Calculated properties

Calculations on C2 Ca1 N2 S2 (space group No. 71) with DFT-r2SCAN yield a conventional cell volume of 266.6 Å³ and a number of atoms in the cell of 14.
With DFT-HSE06, we obtain for Ag2 In4 Y1 (space group No. 123) a volume of the unit cell of 164.5 Å³ and a number of atoms in the cell of 7.
With DFT-PBEsol, we obtain for ordered Zr1.5Ti0.5N (space group No. 6) a volume of the unit cell (12 atoms) of 177.7 Å³.
Calculations on B1 PbTe with DFT-HSE06 yield a unit cell volume of 276.7 Å³ and a number of formula units Z of 4.